Simulation summary

We ran r²SCAN on Al₄RhY₂Ge₂ in I4/mmm, no. 139 and found that its volume of the conventional unit cell is 343.3 Å³ and its number of formula units Z is 2.
We ran SevenNet-0+D3(BJ) (machine-learned potential) on AlInScN₃ in P3m1, no. 156 and found that its unit-cell volume is 64.67 Å³ and its number of formula units Z is 1.